First-principles data

Calculations on monoclinic titanium monosilicide (#15) with DFT (PBEsol) yield a cell volume V of 116.1 Å³ and a number of atoms in the cell of 8.
With DFT-LDA, we obtain for cubic FeNiS₂ (#227) a unit-cell volume of 804.8 Å³ and a number of formula units Z of 16.
With DFT (PBEsol), we obtain for L10 PtPd a volume of the conventional unit cell (Z = 1) of 29.48 Å³ and a volume per atom of 14.74 Å³.
Calculations on LaYInGa (P4mm) with r2SCAN meta-GGA yield a cell volume of 106.6 Å³ and a number of atoms in the cell of 4.
With r2SCAN+U, we obtain for orthorhombic LiCo₃O₄ (#65) a unit cell volume (Z = 2) of 148.5 Å³ and a volume per atom of 9.280 Å³.
With DFT (PBE), we obtain for LiSrGe2 (Pnma) a unit-cell volume of 373.4 Å³ and a number of formula units Z of 4.
With r2SCAN meta-GGA, we obtain for LiInRuH6 (P312) a volume of the conventional unit cell of 88.99 Å³ and a number of atoms in the cell of 9.
With r2SCAN meta-GGA, we obtain for minrecordite (CaZn(CO₃)₂) a cell volume V (hexagonal axes) of 321.0 Å³ and a number of formula units Z of 3.
With PET-MAD-S 1.6 (machine-learned potential), we obtain for HfTi3 (Imm2) a cell volume of 150.6 Å³, a number of atoms in the cell of 8 and a volume per atom of 18.83 Å³.
Calculations on tetragonal Ba₂CaWSe₆ (#87) with DFT (PBEsol) yield a unit cell volume (Z = 2) of 548.6 Å³.
Calculations on cubic NiAlPb (#216) with MACE-MPA-0 (machine-learned potential) yield a conventional cell volume (12 atoms) of 230.4 Å³.
With r2SCAN+rVV10, we obtain for rhombohedral KCoSe₂ (#160) a cell volume (hexagonal axes) of 251.0 Å³, a number of atoms in the cell of 12 and a volume per atom of 20.91 Å³.